DFT results

DFT-r2SCAN predicts that Cu2RhCoSc4 (space group R-3m, #166) has a real permittivity ε′ at 633 nm of -3.1 and an Im(ε) at 633 nm of 13.